Calculated properties

Formula & Space group & System & Method & Remark & Result \\
\hline
Sr2PbNiO5 & No. 36 & - & r2SCAN+U & - & b-axis electron effective mass 0.38 m₀; a-axis electron effective mass 0.42 m₀; electron m* (∥ c) 0.46 m₀ \\
ZnIn2CrO6 & No. 1 & - & r2SCAN+U & - & Curie point 30 K; MFA critical temperature T_c 45 K; paramagnetic Curie temperature θ_p 45 K; spin-wave bandwidth 24 meV; spin-wave exchange stiffness D 38 meV Å²; A_ex 0.27 pJ/m \\
Al2CS & No. 122 & hydrogen interstitial (H_i), in the growth that favours it most & r2SCAN with HSE06 band edges & - & energy of defect formation with the Fermi level at the gap centre 0.93 eV \\
Ta4Au2CN & P-3m1 & - & DFT-r2SCAN & - & partial DOS of Ta 5d states at E_F per eV and Ta atom 0.62; partial DOS of Au 5d states at E_F per eV and Au atom 0.15; partial DOS of C 2p states at E_F per eV and C atom 0.084; partial DOS of N 2p states at E_F per eV and N atom 0.12 \\
SmSbO4 & P21/c & - & DFT-r2SCAN & - & V/N 13.0 A^3/atom \\
Zr4ON3(201) surface & No. 65 & - & DFT-r2SCAN & - & specific surface energy 1.53 J/m² \\
SrCaVF6 & P-31c & - & r2SCAN+U & - & average Bader volume of Sr 17.8 Å3; average Bader volume of Ca 11.7 Å3; average Bader volume of V 10.5 Å3; average Bader volume of F 16.9 Å3 \\
PdAuAl2 & No. 164 & - & MACE-MPA-0 (machine-learned potential) & without LO-TO splitting & highest optical phonon frequency at Γ 234 cm⁻¹ \\
BeZn2Te3 & No. 44 & - & DFT-HSE06 & - & mass density 5.434 g/cm3; avg. NN distance r_NN 2.516 Å; cell parameter a 4.212 Å; b lattice parameter 12.65 Å; lattice parameter c 5.996 Å; average of the 4 shortest interatomic distances from the Be site 2.468 Å \\
KCuHfSeS2 & Cmcm & - & DFT-r2SCAN & - & ΔE_hull 14 meV per atom; cohesive energy (E_coh) 4.66 eV/atom; mass density 5.18 g/cm3; spin-orbit-corrected formation energy per atom -1.403 eV/atom \\
tetragonal PaAs2(001) on top of cubic PmPo(100) & - & - & r2SCAN+rVV10 & - & ideal work of separation 0.99 J/m²; minimum interfacial distance 2.87 Å; contact potential 1.34 eV \\
CaIrP & No. 198 & - & DFT-r2SCAN & - & 11 component of the elastic stiffness tensor in Voigt notation 135 GPa; 12 component of the elastic stiffness tensor in Voigt notation 102 GPa; 44 component of the elastic stiffness tensor in Voigt notation 43.3 GPa \\